First-principles data

Q: What does r2SCAN meta-GGA give for RbNb2O4 [Cmc21]?
A: The cell volume (Z = 4) is 429.5 Å³.

Q: What does HSE06 hybrid DFT give for lithium niobate-type magnesium metagermanate?
A: The unit cell volume (hexagonal axes, Z = 6) is 282.0 Å³.

Q: What does HSE06 hybrid DFT give for cubic barium stannate [Pm-3m]?
A: The cell volume is 70.17 Å³, the number of atoms in the cell is 5 and the volume per atom is 14.03 Å³.

Task: estimate the DFT-LDA result for Pb2NH [R-3m].
Answer: cell volume V (hexagonal axes) 196.1 Å³, number of atoms in the cell 12 and volume per atom 16.34 Å³